Calculated properties

BaBe₂Ge₂O₇ (Pmn2₁) / HSE06 / calculated energy gap: 6.08 eV
LiHoSn (P63mc) / r2SCAN / per-atom electron population of the occupied Ho(5d) states: 2.0 / centroid of the occupied Ho 5d PDOS (E_F = 0): -1.88 eV / per-atom electron population of the occupied Sn(5s) states: 1.4 / centroid of the occupied Sn 5s PDOS (E_F = 0): -7.31 eV / per-atom electron population of the occupied Sn(5p) states: 3.5 / centroid of the occupied Sn 5p PDOS (E_F = 0): -1.86 eV
BaSrGaAl (Amm2) / r2SCAN / ε″ (interband, 3 eV): 7.0 / ε″ (interband, 5 eV): 4.0
Se2S (C2), O on S's site, in the growth that favours it most / r²SCAN+rVV10 with HSE06 band edges / formation energy ΔE_f with the Fermi level at the center of the bandgap: 1.23 eV
La2AlNiO6 (C2/m) / MS-PBEl / largest single-site spin moment (m_max): 0.866 Bohr magnetons
Zn₄P₆ON₁₂ (I4̄3m), Pm at the Zn position, in equilibrium with the host's decomposition products / r²SCAN with HSE06 band edges (remark: further charges may be stable) / formation energy at the VBM for charge state +1: 0.33 eV / formation energy at the VBM for charge state 0: 4.23 eV
NiAs-type RhTe / r2SCAN / plasma frequency: 5.62 eV / rms Fermi velocity ⟨v_F²⟩^(1/2): 6.59 ×10⁵ m/s / ρλ: 11.0 ×10⁻¹⁶ Ω m² / smallest intraband plasma frequency: 5.17 eV / largest principal plasma frequency: 6.43 eV / product of resistivity and electron mean free path along the most favourable axis: 8.85 ×10⁻¹⁶ Ω m²
half-Heusler TiPtGe, biaxial ε_∥ = -1.5%, (110) plane / N12-SX / calculated lowest direct bandgap: 2.574 eV
Sr2CaPt4In3 (P-4m2) / r2SCAN / average Bader volume of Sr: 20.1 Å³ / average Bader volume of Ca: 13.7 Å³ / average Bader volume of Pt: 30.7 Å³ / average Bader volume of In: 21.7 Å³
pyrite-type GeN₂, vacancy on the N sublattice / r²SCAN with HSE06 band edges / FWHM at 300 K of the luminescence from hole capture by a centre of charge -2: 0.44 eV
Ba₁₀N₅IBr₄ (R3̄m) / r²SCAN+rVV10 / per-atom electron population of the occupied Br(4p) states: 5.7 / band center ε_4p − E_VBM of occupied Br states: -4.19 eV
BaNb₅O₈ (P4/m) / r2SCAN / volume: 12.9 Å³ per atom
Sr2CaSnSe4 (P2/m) / r²SCAN+rVV10 shifted to the HSE06 gap / n_∞: 2.57 / electronic dielectric constant: 6.60 / refractive index at 589 nm: 2.82 / Δn (long-wavelength limit): 0.040 / Δn(589 nm): 0.062 / lowest photon energy with direct absorption coefficient α_dir ≥ 1 μm⁻¹: 2.51 eV
ZrAgIn₂ (P4/mmm) / r2SCAN / ΔE_f: -0.32 eV per atom
RuOs₂O₆ (Pbcn) / r²SCAN+DMFT at 600 K, paramagnetic / ratio of the DMFT effective mass to the band mass: 1.09 / coefficient of the T-linear electronic heat capacity per formula unit in DMFT: 8.2 mJ/(mol K²) / largest single-axis instantaneous local moment from dynamical mean-field theory: 1.33 Bohr magnetons / maximum persistent local moment μ_loc (one Cartesian component, paramagnetic DMFT): 0.17 Bohr magnetons / band gap of the paramagnetic state from DMFT: 0.0 eV
NbC (100) [Fm3̄m] deposited on SrHg (100) [Pm3̄m] / r²SCAN+rVV10 / work of interfacial separation: 1.23 J m-2 / minimum distance across the interface d_min: 2.76 Å / contact potential V_c: 0.630 eV
C16 Zr2Ni (I4/mcm) / v2-sregTM / density of states within about 0.2 eV of the Fermi energy: 1.036 states/eV per atom
Th(HPO₃)₂ (P3̄m1) / r²SCAN+rVV10 / average Bader charge of Th: 2.97 e / average Bader charge of H: -0.58 e / average Bader charge of P: 3.68 e / average Bader charge of O: -1.53 e
Ag₂Ga₂GeO₆ (C2/m), holes in the valence band / r²SCAN+SOC / Seebeck coefficient α for a doping density of 1e+18/cm³ at 900 K: 753 uV/K / Seebeck coefficient α for a doping density of 1e+19/cm³ at 900 K: 558 uV/K / Seebeck coefficient α for a doping density of 1e+20/cm³ at 900 K: 359 uV/K / Seebeck coefficient α for a doping density of 1e+21/cm³ at 900 K: 163 uV/K
C₂H₈IN (C2/m), at p = 3 GPa / HSE06+D3(BJ) (remark: without LO-TO splitting) / highest optical phonon frequency at Γ: 3197 1/cm
Yb₃Al₅O₁₂ garnet / HSE06 / calculated energy gap: 5.05 eV
AuTaS₃ (Pnma) / r²SCAN shifted to the HSE06 gap / calculated excess of the optical onset over the energy gap: 0.01 eV / lowest photon energy with direct absorption coefficient α_dir ≥ 10 μm⁻¹: 1.50 eV / linear absorption coefficient (direct transitions, 589 nm): 12 per μm / photovoltaic efficiency limit of a 0.5 μm film from direct optical transitions: 30.5 %
Mg₃P₂ (110) [Ia3̄] on top of AlAs (110) [F4̄3m] / r²SCAN+rVV10 with HSE06 band edges / barrier height for holes going from Mg₃P₂ to AlAs: -0.86 eV / barrier height for electrons going from AlAs to Mg₃P₂: -0.61 eV
TlTiO(PO4) (Pna21) / PBE0 (remark: of the electrons alone, at long wavelengths) / refr. index: 1.96 / Δn: 0.0556